At the r2SCAN level, ordered Fe3Ge0.5Si0.5 (space group P4/mmm, No. 123) shows a per-axis rms displacement of Fe atoms from equilibrium at 0 K of 0.042 Å, a per-axis rms displacement of Ge atoms from equilibrium at 0 K of 0.040 Å and a per-axis rms displacement of Si atoms from equilibrium at 0 K of 0.053 Å.
At the r2SCAN level, KZn4Sb3O12 (space group R3, No. 146) shows a per-axis rms displacement of K atoms from equilibrium at 0 K of 0.062 Å, a per-axis rms displacement of Zn atoms from equilibrium at 0 K of 0.041 Å, a per-axis rms displacement of Sb atoms from equilibrium at 0 K of 0.030 Å and a per-axis rms displacement of O atoms from equilibrium at 0 K of 0.055 Å.
According to r2SCAN, Sc5Sb3S (space group P63/mcm, No. 193) has a per-axis rms displacement of Sc atoms from equilibrium at 0 K of 0.048 Å, a per-axis rms displacement of Sb atoms from equilibrium at 0 K of 0.036 Å and a per-axis rms displacement of S atoms from equilibrium at 0 K of 0.048 Å.
According to r2SCAN, atacamite dicopper chloride trihydroxide has a per-axis rms displacement of Cu atoms from equilibrium at 0 K of 0.044 Å, a per-axis rms displacement of O atoms from equilibrium at 0 K of 0.060 Å, a per-axis rms displacement of H atoms from equilibrium at 0 K of 0.133 Å and a per-axis rms displacement of Cl atoms from equilibrium at 0 K of 0.061 Å.
According to r2SCAN, Ba2SrO3 (space group Fddd, No. 70) has a per-axis rms displacement of Ba atoms from equilibrium at 0 K of 0.038 Å, a per-axis rms displacement of Sr atoms from equilibrium at 0 K of 0.041 Å and a per-axis rms displacement of O atoms from equilibrium at 0 K of 0.069 Å.
At the r2SCAN level, BaCu4TiO(PO4)4 (space group P4212, No. 90) shows a per-axis rms displacement of Ba atoms from equilibrium at 0 K of 0.040 Å, a per-axis rms displacement of Cu atoms from equilibrium at 0 K of 0.043 Å, a per-axis rms displacement of Ti atoms from equilibrium at 0 K of 0.039 Å, a per-axis rms displacement of P atoms from equilibrium at 0 K of 0.040 Å and a per-axis rms displacement of O atoms from equilibrium at 0 K of 0.058 Å.
According to r2SCAN, Tm(SeO3)F (space group P21/c, No. 14) has a per-axis rms displacement of Tm atoms from equilibrium at 0 K of 0.031 Å, a per-axis rms displacement of Se atoms from equilibrium at 0 K of 0.036 Å, a per-axis rms displacement of O atoms from equilibrium at 0 K of 0.059 Å and a per-axis rms displacement of F atoms from equilibrium at 0 K of 0.061 Å.
According to r2SCAN+U+rVV10, CdI2-type vanadous chloride (space group P-3m1, No. 164) has a per-axis rms displacement of V atoms from equilibrium at 0 K of 0.047 Å and a per-axis rms displacement of Cl atoms from equilibrium at 0 K of 0.054 Å.